Sr₅Pt₂Ag₂Sb₄Cl₂ (R3̄m)
functional: r2SCAN+rVV10
net magnetic moment: 0.00 μB/formula unit

CoSc9Ga2Ta3Nb9O48 (P1)
functional: r2SCAN
remark: the magnetic order is undecided
net magnetic moment: 4.00 μB/formula unit

GeAs (germanium monoarsenide) (C2/c)
functional: r2SCANh
net magnetic moment: 0.00 μB/formula unit

Ta3C2S2 (R-3m)
functional: r2SCAN
net magnetic moment: 0.00 μB/formula unit

K2Mn2(SO4)3 (P213)
functional: r2SCAN+U
net magnetic moment: 0.00 μB/formula unit

MnIr₂Ga₄ (C2/m)
functional: r2SCAN
remark: another spin order may be lower
net magnetic moment: 3.43 μB/formula unit

CoFI (P2₁/m)
functional: r2SCAN
remark: another spin order may be lower
net magnetic moment: 3.0 μB/formula unit

ScSb₃Te₆ (P2₁/m)
functional: HSE06+D3
net magnetic moment: 0.00 μB/formula unit

NiAs-type CrTe (P63/mmc)
functional: r2SCAN+SOC
net magnetic moment: 4.00 μB/formula unit

Nb2RuIrO8 (Imm2)
functional: TPSS
remark: another spin order may be lower
net magnetic moment: 0.99 μB/formula unit

CoAl (cobalt monoaluminide) (R3̄m)
functional: PBE
remark: another spin order may be lower
net magnetic moment: 0.65 μB/formula unit

RbFeF3 (Pm-3m)
functional: PBE
remark: not the ground state
net magnetic moment: 0.00 μB/formula unit